Crystal & Space group & Theory & Remark & Result \\
\hline
Hf2TiS4Se2 & Cm & rVV10 & - & volume of the conventional unit cell (Z = 2) 410.0 Å³ \\
Ca$_2$ZnTiO$_5$ & Ima2, #46 & r2SCAN meta-GGA & - & volume of the conventional unit cell 446.8 Å³; number of atoms in the cell 36; volume per atom 12.41 Å³ \\
Au$_3$Bi & I4/mmm, #139 & DFT (PBEsol) & - & volume of the conventional unit cell 158.1 Å³; number of formula units Z 2; volume per atom 19.77 Å³ \\
Zr$_3$N$_2$O$_3$ & Cmc2$_1$, #36 & r2SCAN meta-GGA & - & volume of the conventional unit cell 460.5 Å³; number of formula units Z 4; volume per atom 14.39 Å³ \\
KMgAsO$_4$ & Pc, #7 & r2SCAN meta-GGA & - & volume of the conventional unit cell (28 atoms) 448.3 Å³ \\
TiMo3N4 & P-3m1 & r2SCAN meta-GGA & - & volume of the conventional unit cell (Z = 1) 79.12 Å³; volume per atom 9.890 Å³ \\
ScPt$_2$Pd & P4/mmm, #123 & r2SCAN meta-GGA & - & volume of the conventional unit cell 62.89 Å³; number of formula units Z 1 \\
V$_4$ZnAlC$_2$ & P-6m2, #187 & PET-OMat-S (machine-learned potential) & - & volume of the conventional unit cell (Z = 1) 96.18 Å³; volume per atom 12.02 Å³ \\
sodium hydroxide (NaOH) & Amm2, #38 & r2SCAN+D3 & - & volume of the conventional unit cell 55.50 Å³; number of atoms in the cell 6 \\
VAu$_3$ & P6$_3$/mmc, #194 & r2SCAN meta-GGA & not the ground state & volume of the conventional unit cell 136.7 Å³; number of atoms in the cell 8 \\
HgBrI & P-4m2, #115 & PBE+D3(BJ) & - & volume of the conventional unit cell (6 atoms) 219.0 Å³ \\
Ba$_2$PbHfO$_6$ & P4/mmm, #123 & DFT (PBE) & - & volume of the conventional unit cell (10 atoms) 155.5 Å³; volume per atom 15.55 Å³ \\